Calculated properties

| Formula | Theory | Conduction band lineup (film measured from the substrate) [eV] |
|---|---|---|
| OsSi (100) (P2_13)/HgCdTe2 (001) (P-4m2) [zincblende (100)] interface | r2SCAN+rVV10 with HSE06 band edges | 0.707 |